Computed values

Q: What does r2SCAN meta-GGA give for the (10-11) surface of Mn3C2 (R-3c) (ending in Mn over C, Mn and C)?
A: The isotropic surface stress f (tensile positive) is 1.0 N/m.

Task: estimate the PET-OMat-S (machine-learned potential) result for HgCd3Te4 (Pm-3m, No. 221).
Answer: mean atomic volume 29 Å3/atom